According to MACE-MPA-0 (machine-learned potential), Sc3Ag2Zn (#123) has a softest optical mode frequency at q = 0 (negative if unstable) of 76.92 cm⁻¹.
According to DFT (PBEsol), MgSb2O6 (C2/m) has a softest optical mode frequency at q = 0 (negative if unstable) of -46.47 cm⁻¹, an average ε∞ of 4.203 and a mean long-wavelength refractive index of 2.050. When MgSb2O6 (bystromite, P42/mnm) is measured, the refractive index is 1.885 (at 589 nm).
At the DFT (PBEsol) level, Al3Cu2 (#139) (at 4 gigapascals) shows a softest optical mode frequency at q = 0 (negative if unstable) of 103.6 cm⁻¹.
According to DFT (PBEsol), Cs2PtCl2Br2 (#25) ((001) in-plane biaxial strain of -3%) has a softest optical mode frequency at q = 0 (negative if unstable) of 50.64 cm⁻¹, an average ε∞ of 2.959 and a mean long-wavelength refractive index of 1.720.
At the DFT (r2SCAN) level, Sc2TiNbO7 (#8) shows a softest optical mode frequency at q = 0 (negative if unstable) of 101.2 cm⁻¹.
According to Hartree-Fock, dipotassium diselenide (#194) (in the KTe lattice) has a softest optical mode frequency at q = 0 (negative if unstable) of 16.47 cm⁻¹.
According to DFT (PBEsol), Ta4Ti2C3 (P31m) has a softest optical mode frequency at q = 0 (negative if unstable) of 130.8 cm⁻¹.
At the r²SCAN+D3(BJ) level, zinc metasilicate (#161) shows a softest optical mode frequency at q = 0 (negative if unstable) of 98.75 cm⁻¹, an average ε∞ of 3.712, a mean long-wavelength refractive index of 1.927 and a Δn (ne − no) of -0.026. When ZnSiO3 (amorphous) is measured, the refractive index is 1.65 (at 589 nm).
At the SG4 level, Hf3Ti3CoSb2 (#189) shows a softest optical mode frequency at q = 0 (negative if unstable) of 90.35 cm⁻¹.
At the MACE-MPA-0 (machine-learned potential) level, HfPd2 (I4/mmm) shows a softest optical mode frequency at q = 0 (negative if unstable) of 99.94 cm⁻¹.
At the optB88-vdW level, SrPbP (#129) shows a softest optical mode frequency at q = 0 (negative if unstable) of 35.16 cm⁻¹.
According to MACE-MPA-0 (machine-learned potential), Pt2CoAl (#123) has a softest optical mode frequency at q = 0 (negative if unstable) of 80.26 cm⁻¹.
According to DFT (PBEsol), TiRu5Si4 (#123) has a softest optical mode frequency at q = 0 (negative if unstable) of 64.06 cm⁻¹.
At the DFT (r2SCAN) level, BaPd2Sn (#166) (in the BaRh2Sn lattice) shows a softest optical mode frequency at q = 0 (negative if unstable) of 57.38 cm⁻¹.
At the DFT (r2SCAN) level, Ba2LaTaO6 (#148) (uniaxial strain ε = +2.4% along [1-100]) (remark: doubtful: the cells may differ in a second way, such as a distortion that only some of them made, so their differences needn't come from the stated change) shows a softest optical mode frequency at q = 0 (negative if unstable) of 70.29 cm⁻¹.
At the EAM (force field) level, Ta2FeCoCu4 (#65) shows a softest optical mode frequency at q = 0 (negative if unstable) of 68.69 cm⁻¹.